{"compound": "cubic AlP(110)/rhombohedral ZnSnF6(01-12) interface", "method": "r2SCAN+rVV10", "work of separation [J/m2]": 1.05, "shortest film–substrate distance [angstrom]": 1.79, "interfacial dipole energy [eV]": -1.42}
{"compound": "Hf(0001) on rock salt-type NaCl(001)", "method": "r2SCAN+rVV10", "remark": "this method failed a lab check: a work of adhesion's change between two substrates", "work of separation [J/m2]": 0.44, "work of adhesion Wad (at most 2γ_metal) [J/m2]": 0.44, "wetting angle θ [deg]": 143}
{"compound": "tetragonal Cu2HgGeS4(110)/rhombohedral GeSb2Te4(0001) interface", "method": "r2SCAN+rVV10", "work of separation [J/m2]": 0.344, "shortest film–substrate distance [angstrom]": 2.52, "interfacial dipole energy [eV]": 0.760}
{"compound": "P42/mnm SnO2(100) on I4/mmm Ca4Sb2O(001), fit 2", "method": "r2SCAN+rVV10", "work of separation [J/m2]": 1.34, "shortest film–substrate distance [angstrom]": 2.15, "interfacial dipole energy [eV]": 2.28}
{"compound": "cubic ScPt3(111)/rhombohedral Sb(0001) interface", "method": "r2SCAN+rVV10", "work of separation [J/m2]": 1.80, "shortest film–substrate distance [angstrom]": 2.53, "work function difference (ScPt3 minus Sb) [eV]": 0.58}
{"compound": "W(110) on rhombohedral perovskite-type LaAlO3(10−10)", "method": "r2SCAN+rVV10", "remark": "this method failed a lab check: a work of adhesion's change between two substrates", "work of separation [J/m2]": 1.67, "work of adhesion Wad (at most 2γ_metal) [J/m2]": 1.67, "wetting angle θ [deg]": 125}
{"compound": "Fm-3m HgF2(110) on Pnma SrTa2O6(100)", "method": "r2SCAN+rVV10", "work of separation [J/m2]": 1.54, "shortest film–substrate distance [angstrom]": 1.97, "interfacial dipole energy [eV]": -0.61}
{"compound": "Pbca ZnAs(010) on P63/m Si3N4(10-10)", "method": "r2SCAN+rVV10", "work of separation [J/m2]": 2.23, "shortest film–substrate distance [angstrom]": 2.05, "interfacial dipole energy [eV]": -0.34}
{"compound": "body-centered tetragonal In(101)/cubic SrTiO3(100) interface", "method": "r2SCAN+rVV10", "remark": "this method failed a lab check: work of separation", "work of separation [J/m2]": 0.68}
{"compound": "hexagonal CuScO2(11-22)/cubic GaAs(110) interface, lattice match 2", "method": "r2SCAN+rVV10", "work of separation [J/m2]": 1.04, "shortest film–substrate distance [angstrom]": 1.87, "interfacial dipole energy [eV]": -0.319}
{"compound": "In(101) on Sr-terminated orthorhombic perovskite-type SrHfO3(101)", "method": "r2SCAN+rVV10", "remark": "this method failed a lab check: a work of adhesion's change between two substrates", "work of separation [J/m2]": 0.77, "work of adhesion Wad (at most 2γ_metal) [J/m2]": 0.77, "wetting angle θ [deg]": 61}
{"compound": "WC-type MoP(10-11)/hexagonal NiAs(10-10) interface", "method": "r2SCAN+rVV10", "work of separation [J/m2]": 2.05, "shortest film–substrate distance [angstrom]": 2.22, "work function difference (MoP minus NiAs) [eV]": -0.38}